Simulation summary

1. AgO6P2 (Cmcm, No. 63): r2SCAN averaged Ag self-IFC 181 N/m, averaged P self-IFC 953 N/m, averaged O self-IFC 371 N/m
2. K2CuF4 (potassium tetrafluorocuprate(II)) (Cmce, No. 64): r2SCAN averaged K self-IFC 42 N/m, averaged Cu self-IFC 254 N/m, averaged F self-IFC 83 N/m
3. Rh (Fm-3m): r2SCAN averaged Rh self-IFC 191 N/m
4. Ba4BiAsO (I4mm): r²SCAN+rVV10 averaged Ba self-IFC 61 N/m, averaged Bi self-IFC 52 N/m, averaged As self-IFC 49 N/m, averaged O self-IFC 77 N/m
5. O9Sc2V4 (P2/c, No. 13): r²SCAN+U averaged Sc self-IFC 250 N/m, averaged V self-IFC 284 N/m, averaged O self-IFC 198 N/m
6. CaFe2O4 (Pnma): r²SCAN+U averaged Ca self-IFC 151 N/m, averaged Fe self-IFC 232 N/m, averaged O self-IFC 178 N/m
7. MgPt5P (P4/mmm): r2SCAN averaged Mg self-IFC 100 N/m, averaged Pt self-IFC 183 N/m, averaged P self-IFC 160 N/m
8. Eu2H4Pd (Pnma, No. 62): r2SCAN averaged Eu self-IFC 74 N/m, averaged Pd self-IFC 116 N/m, averaged H self-IFC 46 N/m
9. NiSnO3 (nickel stannate) (R3c, No. 161): r²SCAN+U averaged Ni self-IFC 207 N/m, averaged Sn self-IFC 401 N/m, averaged O self-IFC 219 N/m
10. Sc8Te (P-62m, No. 189): r2SCAN averaged Sc self-IFC 85 N/m, averaged Te self-IFC 109 N/m
11. ScSiTe3 (P-31m, No. 162): r²SCAN+rVV10 averaged Sc self-IFC 100 N/m, averaged Si self-IFC 213 N/m, averaged Te self-IFC 101 N/m
12. C12H16AgBF4N4O2 (P-4, No. 81): r²SCAN+rVV10 averaged F self-IFC 216 N/m
13. La6Pd13Zn4 (Im-3m, No. 229): r2SCAN averaged La self-IFC 86 N/m, averaged Pd self-IFC 84 N/m, averaged Zn self-IFC 78 N/m
14. Cu(NO3)2 (copper(II) nitrate) (P-1, No. 2): r²SCAN+rVV10 averaged Cu self-IFC 184 N/m, averaged N self-IFC 901 N/m, averaged O self-IFC 386 N/m
15. Zn3TeS2 (Cc): r2SCAN averaged Zn self-IFC 99 N/m, averaged Te self-IFC 144 N/m, averaged S self-IFC 140 N/m
16. FeGe3La (I4mm, No. 107): r2SCAN averaged La self-IFC 98 N/m, averaged Fe self-IFC 188 N/m, averaged Ge self-IFC 103 N/m
17. pyrochlore erbium titanate: r2SCAN averaged Er self-IFC 194 N/m, averaged Ti self-IFC 292 N/m, averaged O self-IFC 202 N/m
18. half-Heusler BiCoHf: r2SCAN averaged Hf self-IFC 178 N/m, averaged Co self-IFC 163 N/m, averaged Bi self-IFC 194 N/m
19. rock salt calcium sulfide: r2SCAN averaged Ca self-IFC 90 N/m, averaged S self-IFC 93 N/m
20. AlPSe4 (I222, No. 23): r²SCAN+rVV10 averaged Al self-IFC 179 N/m, averaged P self-IFC 293 N/m, averaged Se self-IFC 136 N/m
21. As2CuO8Zn2 (P-1, No. 2): r2SCAN averaged Cu self-IFC 221 N/m, averaged Zn self-IFC 151 N/m, averaged As self-IFC 763 N/m, averaged O self-IFC 271 N/m
22. Mg2Na3O16P5 (P2/c, No. 13): r2SCAN averaged Na self-IFC 47 N/m, averaged Mg self-IFC 158 N/m, averaged P self-IFC 1051 N/m, averaged O self-IFC 382 N/m
23. Cr2IO4P (P2_1/c, No. 14): r²SCAN+U averaged Cr self-IFC 180 N/m, averaged P self-IFC 985 N/m, averaged O self-IFC 353 N/m, averaged I self-IFC 60 N/m
24. BCa2ClN2 (Pnma, No. 62): r2SCAN averaged Ca self-IFC 117 N/m, averaged B self-IFC 583 N/m, averaged N self-IFC 362 N/m, averaged Cl self-IFC 55 N/m
25. BaFe2(SeO3)4 (P2/c): r²SCAN+U averaged Ba self-IFC 71 N/m, averaged Fe self-IFC 235 N/m, averaged Se self-IFC 537 N/m, averaged O self-IFC 226 N/m
26. BeHgTe2 (Pmc2_1, No. 26): r²SCAN+rVV10 averaged Hg self-IFC 72 N/m, averaged Be self-IFC 89 N/m, averaged Te self-IFC 120 N/m
27. garnet-type Ge3O12Sr3Y2: r2SCAN averaged Sr self-IFC 126 N/m, averaged Y self-IFC 255 N/m, averaged Ge self-IFC 547 N/m, averaged O self-IFC 215 N/m
28. B25Mg2 (P-4n2, No. 118): r2SCAN averaged Mg self-IFC 177 N/m, averaged B self-IFC 336 N/m
29. Ta6S (C2/c): r2SCAN averaged Ta self-IFC 212 N/m, averaged S self-IFC 216 N/m
30. Ge2MgMnO6 (C2/c, No. 15): r²SCAN+U averaged Mg self-IFC 149 N/m, averaged Mn self-IFC 155 N/m, averaged Ge self-IFC 567 N/m, averaged O self-IFC 257 N/m
31. MgO3Pb (R3c, No. 161): r2SCAN averaged Pb self-IFC 318 N/m, averaged Mg self-IFC 160 N/m, averaged O self-IFC 174 N/m
32. K2NiVS4 (Fddd): r²SCAN+rVV10 averaged K self-IFC 25 N/m, averaged Ni self-IFC 142 N/m, averaged V self-IFC 356 N/m, averaged S self-IFC 137 N/m